triclinic Rb2TlLuF6 [P1, No. 1] / HSE06 hybrid DFT / unit-cell volume (Z = 2) 425.0 Å³
sulvanite-type copper vanadium telluride / r2SCAN meta-GGA / cell volume V 206.1 Å³ / number of atoms in the cell 8
rhombohedral Ga3AlBSb5 [R3m, No. 160] / r2SCAN+SOC / unit cell volume (hexagonal axes, 30 atoms) 805.2 Å³
trigonal Mg2Al2S2Se3 [P-3m1, No. 164] / r2SCAN+D3(BJ) / unit cell volume 195.4 Å³ / number of atoms in the cell 9
tetragonal Zr6CoCu [I4/mmm, No. 139] / r2SCAN meta-GGA / cell volume V (Z = 2) 320.2 Å³ / volume per atom 20.01 Å³
monoclinic Al4HfZrN4 [P2/m, No. 10] / r2SCAN+D3(BJ) / conventional cell volume 113.6 Å³ / number of formula units Z 1
tetragonal Zr4CuPdAs6 [I-42m, No. 121] / HSE06 hybrid DFT / unit-cell volume 444.0 Å³ / number of atoms in the cell 24
K4AuCuAsP [Cm] / DFT (PBEsol) / cell volume 431.5 Å³ / number of atoms in the cell 16
monoclinic Lu2NiO5 [C2/m, No. 12] / r2SCAN+U / conventional cell volume (Z = 4) 382.1 Å³
orthorhombic Ti3Ir [Immm, No. 71] / PET-OMat-S (machine-learned potential) / unit cell volume 126.2 Å³ / number of formula units Z 2
tetragonal ordered PtCd0.5Zn0.5 [P4/mmm, No. 123] / r2SCAN meta-GGA / conventional cell volume 62.52 Å³ / number of atoms in the cell 4
monoclinic La3VO7 [Cm, No. 8] / r2SCAN meta-GGA / unit cell volume (Z = 2) 328.0 Å³
rhombohedral NaLa2PaS6 [R3, No. 146] / r2SCAN+rVV10 / unit cell volume (hexagonal axes, 30 atoms) 813.3 Å³
IrCu2Al6 [P2/m] / DFT (PBEsol) / cell volume (Z = 1) 146.7 Å³ / volume per atom 16.30 Å³
PbMoO4 [I41/amd] / r2SCAN+rVV10 / volume of the unit cell (Z = 4) 405.9 Å³ / volume per atom 16.91 Å³
cubic barium zirconium oxide [Pm-3m, No. 221] / WC / unit-cell volume (5 atoms) 73.55 Å³ / volume per atom 14.71 Å³
tetragonal Y4In2O [I4/mmm, No. 139] / r2SCAN meta-GGA / unit cell volume (Z = 2) 352.8 Å³
orthorhombic Li4GeO4 (lithium orthogermanate) [Cmcm, No. 63] / DFT (PBEsol) / cell volume 344.4 Å³ / number of atoms in the cell 36 / volume per atom 9.565 Å³
Na2ScAsS4 [P2/m] / DFT (PBEsol) / unit cell volume (8 atoms) 157.7 Å³
rhombohedral Na2Sc3Cu4Sn4 [R-3m, No. 166] / r2SCAN+rVV10 / conventional cell volume (hexagonal axes, Z = 3) 790.5 Å³
cubic SrSnO3 [Pm-3m] / DFT (PBE) / cell volume (5 atoms) 69.52 Å³
C15 CaAl2 [Fd-3m] / DFT (PBE) / volume of the unit cell (24 atoms) 515.7 Å³ / volume per atom 21.49 Å³
trigonal IrCo4Ni [P3m1, No. 156] / DFT-LDA / cell volume V (Z = 1) 65.54 Å³ / volume per atom 10.92 Å³
hexagonal Yb2Ni12P7 [P-6, No. 174] / rVV10 / conventional cell volume (21 atoms) 266.9 Å³
NaBiPb2O6 [P4mm] / MACE-MPA-0 (machine-learned potential) / cell volume 168.8 Å³ / number of formula units Z 1 / volume per atom 16.88 Å³
monoclinic SnGeSi7C3 [Cm, No. 8] / PET-OMat-S (machine-learned potential) / unit cell volume 382.7 Å³ / number of atoms in the cell 24
CsHTe [P21/m] / DFT (PBEsol) / volume of the unit cell 224.3 Å³ / number of formula units Z 2 / volume per atom 37.38 Å³
monoclinic K2TlCeCl6 [P21/c, No. 14] / r2SCAN+U / conventional cell volume (Z = 2) 660.0 Å³ / volume per atom 33.00 Å³
orthorhombic Co4Pt [Immm, No. 71] / r2SCAN+rVV10 / unit cell volume 117.4 Å³ / number of atoms in the cell 10 / volume per atom 11.74 Å³
rhombohedral BiAs9Te6 [R3m, No. 160] / r2SCAN+rVV10 / unit cell volume (hexagonal axes, Z = 3) 1248 Å³
tetragonal ZrNbN [P4/nmm, No. 129] / r2SCAN meta-GGA / conventional cell volume (6 atoms) 86.70 Å³
Ge3SnO6 [R-3] / DFT (PBEsol) / cell volume (hexagonal axes) 364.0 Å³ / number of atoms in the cell 30